compound & symmetry & method & remark & result \\
\hline
WNiP & P$\bar{6}$2m & PBEsol & - & unit-cell volume 108.5 Å³; number of formula units Z 3; volume per atom 12.06 Å³ \\
Na2MgZnBi2 & Ibam & r²SCAN+rVV10 & - & unit-cell volume (24 atoms) 643.7 Å³ \\
MnPuO$_{4}$(OH)$_{2}$ & Cm & r²SCAN & - & unit-cell volume (20 atoms) 216.8 Å³ \\
ZrSi$_{3}$Ge$_{4}$ & P3m1 & SevenNet-0 (machine-learned potential) & doubtful: it relaxed to a cell whose proportions differ from the given one's by over 8% & unit-cell volume 183.5 Å³; number of formula units Z 1 \\
ScZrP$_{2}$ & I4$_{1}$/amd & r²SCAN & - & unit-cell volume 297.0 Å³; number of formula units Z 4 \\
CdS & P4$_{2}$/mnm & PET-MAD-S 1.6 (machine-learned potential) & - & unit-cell volume 212.3 Å³; number of formula units Z 4 \\
MoNi3 & Pmmn & EAM (force field) & doubtful: it relaxed to a cell whose proportions differ from the given one's by over 8% & unit-cell volume 95.69 Å³; number of atoms in the cell 8 \\
vacancy-ordered double perovskite rubidium hexaiodopalladate & - & r²SCAN+rVV10 & - & unit-cell volume (36 atoms) 1379 Å³ \\
TiPt$_{3}$Al$_{8}$ & C222 & PBE & - & unit-cell volume (Z = 2) 408.7 Å³ \\
CsLaTh$_{2}$O$_{6}$ & C2/m & HSE06 & - & unit-cell volume (Z = 8) 1395 Å³ \\
Ga$_{6}$GeAs$_{4}$Te$_{5}$ & Imm2 & r²SCAN & - & unit-cell volume (32 atoms) 869.8 Å³ \\
Ti & Fm$\bar{3}$m & PBEsol & - & unit-cell volume (4 atoms) 66.65 Å³; volume per atom 16.66 Å³ \\
CsMgBiBr$_{6}$ & P312 & r²SCAN0 & - & unit-cell volume (9 atoms) 363.0 Å³ \\
RbGdSeS & P2/m & r²SCAN & - & unit-cell volume 238.2 Å³; number of formula units Z 2 \\
Al$_{2}$STe$_{2}$ & Imm2 & SCAN+rVV10 & - & unit-cell volume 288.0 Å³; number of formula units Z 2 \\
RhGe$_{4}$ & P3$_{1}$21 & BEEF-vdW & - & unit-cell volume (Z = 3) 274.5 Å³ \\